Computed values

Q: What does r2SCAN+D3 give for RbOH [Cmc21]?
A: The unit cell volume is 183.8 Å³ and the number of formula units Z is 4.

Q: What does r2SCAN+D3 give for LaCuOTe [P4/nmm, No. 129]?
A: The unit cell volume (Z = 2) is 160.4 Å³.

Task: estimate the r2SCAN+rVV10 result for Sr2ZnO2Br2 [I4/mmm, No. 139].
Answer: unit cell volume (Z = 2) 273.4 Å³

Q: What does DFT (r2SCAN) give for La3Pt2Au4 [C2/m, No. 12]?
A: The unit cell volume (18 atoms) is 427.3 Å³.